First-principles data

monoclinic SrAlSiN3 (Cc, #9) was studied in derived from diffusion Monte Carlo on cohesion (with LDA's fixed nodes) and from the RPA on formation and cohesion (on r²SCAN's orbitals), where its cohesive-energy deficit in the random-phase approximation (RPA) equals 0.19 eV atom⁻¹.